Formula; Symmetry; Case; Method; Remark; Result
(110)-oriented perovskite CuSeO₃ surface; Pnma, no. 62; top layer O, then Se, O, O and 2 Cu, from the bulk band edges; r2SCAN meta-GGA; -; E_vac − E_CBM 5.64 eV
GaN–a-Ti₀.₈Pr₀.₂O₁.₉ interface; -; -; r2SCAN with hybrid band edges; "a learned potential made the glass; 4f levels left out"; valence band offset (barrier for holes) 0.809 eV
AlBaSr₂; P4mm, no. 99; -; AM05; -; lowest q = 0 optical phonon frequency ν_opt (minus sign if imaginary) 60.50 cm⁻¹
Pd₃Ni₃Se₈; R3̄m, no. 166; -; r2SCAN meta-GGA; -; mean-field transition temperature TMF 229 K
AlCs₃Te₃; P2₁/c, no. 14; -; r2SCAN+rVV10; -; "density of states effective mass for electrons 1.2 m0; electron effective density of states (Nc) at 300 K 3.2e+19 cm^-3; spacing of the two lowest CBs 0.09 eV; hole eff. mass 6.4 m0; hole DOS mass mdh 8.7 m0; effective density of states at the valence band edge at 300 K 6.4e+20 cm^-3"
PuScBa₂O₆; P1̄, no. 2; -; r2SCAN meta-GGA; -; "hole effective mass at 17° from the c axis 2.5 m0; effective mass of holes at an angle of 13° to [011̄] 2.7 m0"
Zn₁₂Pd₅La₂; R3̄m, no. 166; -; r2SCAN meta-GGA; -; "width of the photon-energy range with hyperbolic dispersion 0.00 eV; average interband ε₂ between 800 and 2500 nm 53"
PtTe₂(0001) on SrF₂(111); -; -; r2SCAN+rVV10; this method failed a lab check: work of separation; work per unit area to separate the interface into two free surfaces 0.307 J/m2